First-principles data

Q: What does MACE-MPA-0+D3(BJ) (machine-learned potential) give for monoclinic ordered AuIn0.5Al0.5SSe in C2?
A: The volume of the unit cell is 385.4 Å³ and the number of atoms in the cell is 16.

Task: estimate the PET-OMAD-S (machine-learned potential) result for antiperovskite Mg3NBi.
Answer: volume of the unit cell 84.99 Å³ and number of formula units Z 1